DFT results

Compound; Symmetry; Method; Remark; Result
LiK2As; R3m, #160; PET-OMat-S (machine-learned potential); doubtful: it relaxed to a cell whose proportions differ from the given one's by over 8%; cell volume (hexagonal axes, 12 atoms) 396.9 Å³
Ti2MoPt; P4/mmm; DFT-r2SCAN; -; unit-cell volume (Z = 1) 62.36 Å³
Ag8GeS6; Pna21, #33; BLYP; it relaxed far from the starting structure; "cell volume V 1385 Å³; number of atoms in the cell 60; volume per atom 23.09 Å³"
BaMgAg2Al; I-4m2; PET-MAD-S 1.6 (machine-learned potential); -; cell volume (Z = 2) 250.1 Å³